Simulation summary

[DFT-r2SCAN] W2Re3Ta2 in No. 8: unit cell volume = 222.5 Å³, number of atoms in the cell = 14
[r2SCAN+rVV10] Hg2GeSe4 in No. 82: unit cell volume (Z = 2) = 369.6 Å³, volume per atom = 26.40 Å³
[r2SCAN+U] Ba2CuF6 in C2/m: unit cell volume (18 atoms) = 261.9 Å³
[r2SCAN+D3(BJ)] 2H-NbS2 in P63/mmc (remark: doubtful: a label or description may not fit the structure that was computed): unit cell volume = 117.0 Å³, number of formula units Z = 2, volume per atom = 19.50 Å³